Crystal	Symmetry	Theory	E above hull [meV per atom]	Mass density [g/cm3]
SrV2F6	P-31m, No. 162	r2SCAN+U	28	3.78